{"compound": "zinc-blende Si0.5Ge0.5", "system": "As–vacancy defect pair (As_Si–V_Si), modeled as an ordered alloy", "method": "r2SCAN meta-GGA", "remark": "As_Si–v_Si(0) can rearrange into a lower defect; As_Si–v_Si(-1) can rearrange into a lower defect", "transition level above valence band (0/-1) [eV]": 0.30}
{"compound": "cubic BaO3Zr", "space_group": "Pm-3m", "system": "native Zr interstitial", "method": "HSE06 hybrid DFT", "remark": "further charges may be stable", "transition level above valence band (0/-1) [eV]": 4.38, "transition level below conduction band (0/-1) [eV]": 0.31}
{"compound": "CuAlCl4", "space_group": "P-42c", "system": "Al on Cu's site", "method": "HSE06 hybrid DFT", "remark": "further charges may be stable", "transition level above valence band (+2/0) [eV]": 1.59, "transition level below conduction band (+2/0) [eV]": 2.90}
{"compound": "tetragonal zircon BiVO4", "space_group": "I41/amd", "system": "interstitial V", "method": "HSE06 hybrid DFT", "remark": "further charges may be stable", "transition level above valence band (+5/+4) [eV]": 1.10, "transition level below conduction band (+5/+4) [eV]": 2.64, "transition level above valence band (+4/+3) [eV]": 1.63, "transition level below conduction band (+4/+3) [eV]": 2.11, "transition level above valence band (+3/+2) [eV]": 2.53, "transition level below conduction band (+3/+2) [eV]": 1.21}
{"compound": "AlAsSZn", "space_group": "R3m", "system": "H in an interstitial position", "method": "HSE06 hybrid DFT", "transition level above valence band (+1/-1) [eV]": 1.13, "transition level below conduction band (+1/-1) [eV]": 1.14}
{"compound": "AlSb", "space_group": "F-43m", "system": "Eu at the Al position", "method": "r2SCAN+rVV10 with HSE06 band edges", "transition level above valence band (+1/0) [eV]": 0.52, "transition level below conduction band (+1/0) [eV]": 1.24, "transition level above valence band (0/-1) [eV]": 0.68, "transition level below conduction band (0/-1) [eV]": 1.08}
{"compound": "moganite (O2Si)", "system": "O vacancy, 8f lattice site located at 0.21, 0.43, 0.69", "method": "HSE06 hybrid DFT", "remark": "further charges may be stable", "transition level above valence band (+2/0) [eV]": 2.52, "transition level below conduction band (+2/0) [eV]": 5.26}
{"compound": "Al3NO3 glass", "system": "Ni at the Al position, average over sites", "method": "HSE06 hybrid DFT", "remark": "this method failed its lab check in oxides; a learned potential made the glass; often metastable", "transition level above valence band (-1/-2) [eV]": 4.49, "transition level below conduction band (-1/-2) [eV]": 0.08}
{"compound": "BiIO4", "space_group": "Pca2_1", "system": "native O interstitial", "method": "DD-RSH-CAM", "transition level above valence band (+2/+1) [eV]": 0.81, "transition level below conduction band (+2/+1) [eV]": 3.42, "transition level above valence band (+1/0) [eV]": 1.67, "transition level below conduction band (+1/0) [eV]": 2.55, "transition level above valence band (0/-2) [eV]": 2.38, "transition level below conduction band (0/-2) [eV]": 1.85}
{"compound": "Mg2OSe", "space_group": "Pmmn", "system": "Li on Mg's site, site 2a at 0.25 0.25 0.17", "method": "r2SCAN with HSE06 band edges", "transition level above valence band (0/-1) [eV]": 0.05, "transition level below conduction band (0/-1) [eV]": 3.52}
{"compound": "O2Te", "space_group": "Fdd2", "system": "Sn at the Te position", "method": "r2SCAN with HSE06 band edges", "remark": "further charges may be stable", "transition level above valence band (0/-1) [eV]": 2.32, "transition level below conduction band (0/-1) [eV]": 2.08, "transition level above valence band (-1/-2) [eV]": 2.44, "transition level below conduction band (-1/-2) [eV]": 1.96}
{"compound": "MoSSe", "space_group": "P-3m1", "system": "Mo vacancy", "method": "r2SCAN+rVV10 with HSE06 band edges", "transition level above valence band (+1/0) [eV]": 0.01, "transition level below conduction band (+1/0) [eV]": 1.25, "transition level above valence band (0/-1) [eV]": 0.38, "transition level below conduction band (0/-1) [eV]": 0.88, "transition level above valence band (-1/-2) [eV]": 0.85, "transition level below conduction band (-1/-2) [eV]": 0.41}